DFT results

At the r2SCAN level, strontium stannate (space group Imma) shows an electronic permittivity of 3.97, an ionic permittivity of 13.0, a refractive index of 1.99, a birefringence of 0.018, a reflectance below the gap of 0.110 and an electronic polarisability of 7.87 Å³ per formula unit.

According to PET-MAD-S 1.6 (machine-learned potential), Pb5Ge4Si7 (space group Pm) has a volume of 26.3 Å³ per atom.

At the r2SCAN level, Mg5Au2Ge (space group Pbam) shows a reflectance (450 nm) of 66 %, a reflectance (550 nm) of 67 %, a reflectance (633 nm) of 68 % and a reflectance (650 nm) of 69 %.

According to PET-MAD-S 1.6 (machine-learned potential), Pd3PtIn4 (space group Pm) has a lowest optical phonon at the zone centre (negative if imaginary) of 67.07 cm⁻¹.

According to r2SCAN, Y3ScO6 (space group R-3) (+2.25% biaxial strain in the (10-10) plane) has a theoretical smallest direct gap of 4.926 eV.

At the r2SCAN shifted to the HSE06 gap level, beta-copper(II) pyrophosphate shows a refractive index at long wavelengths of 1.75, an electronic permittivity of 3.08, a refractive index at 589 nm of 1.79, a birefringence at long wavelengths of 0.190, a birefringence at 589 nm of 0.219 and a Abbe number of 31.

At the r2SCAN level, ScZrMo2C3 (space group Cm) shows a plasma frequency of 3.48 eV, a rms Fermi velocity of 4.12 ×10⁵ m/s, a resistivity times mean free path of 17.6 ×10⁻¹⁶ Ω m², a lowest plasma frequency of 3.30 eV, a highest plasma frequency of 3.81 eV and a resistivity times mean free path along best axis of 14.6 ×10⁻¹⁶ Ω m².

At the r2SCAN level, La3Rh4P4 (space group Immm) shows an electrons per atom (filled shells, P 3p) of 3.5 and a band centre from the Fermi level (filled shells, P 3p) of -4.21 eV.